According to r2SCAN+rVV10, Sr2GeTeSe5 (Cmc2_1) has a unit cell volume (Z = 4) of 999.7 Å³.

At the MACE-MPA-0+D3(BJ) (machine-learned potential) level, PTaO4 (Cmmm) shows a unit cell volume of 119.8 Å³, a number of formula units Z of 2 and a volume per atom of 9.980 Å³.

At the r2SCAN+rVV10 level, Ru2Cu (P-3m1) shows a unit cell volume (Z = 1) of 39.30 Å³.

At the r2SCAN+U level, Mn2Ge3O8 (C2/m) shows a unit cell volume of 279.0 Å³ and a number of formula units Z of 2.

According to r2SCAN, W3Nb2Ta4 (P-3m1) has a unit cell volume (9 atoms) of 154.4 Å³.

At the r2SCAN+U level, potassium vanadium trifluoride (Cmc2_1) shows a unit cell volume (40 atoms) of 587.2 Å³ and a volume per atom of 14.68 Å³.

According to rev-vdW-DF2, SiS2-type beryllium dichloride has a unit cell volume of 259.6 Å³ and a number of formula units Z of 4.

At the PBEsol level, trimagnesium diantimonide (Pn-3m) shows a unit cell volume of 288.8 Å³, a number of formula units Z of 2 and a volume per atom of 28.88 Å³.